Computed values

r2SCAN+rVV10 with HSE06 band edges predicts that interstitial S (Sᵢ) in Ta₂PdS₆ (C2/m) (remark: further charges may be stable) has a (2+/0) thermodynamic transition level above the valence band edge of 0.16 eV and a (2+/0) thermodynamic transition level below the conduction band edge of 0.15 eV.
GGA-PBEsol predicts that ε-TaN (P6̄2m) (4 GPa) has an electronic density of states near the Fermi level (within about 0.2 eV) of 0.095 states/eV per atom.